YTi2N3 (I4/mmm, No. 139) by PBEsol (remark: doubtful: the average over energy may be far from the value at the Fermi level itself, and can even change the other way) => density of states N(E) averaged over approximately EF ± 0.2 eV 0.401 states/eV per atom
2H-MoS2 (P63/mmc), interstitial Al by r²SCAN+rVV10 with HSE06 band edges (remark: further charges may be stable) => (3+/2+) triple donor level above the valence band 0.14 eV, (3+/2+) triple donor level below the conduction band 1.34 eV, (2+/1+) double donor level above the valence band 0.46 eV, (2+/1+) double donor level below the conduction band 1.02 eV, (1+/0) donor level above the valence band 1.38 eV, (1+/0) donor level below the conduction band 0.09 eV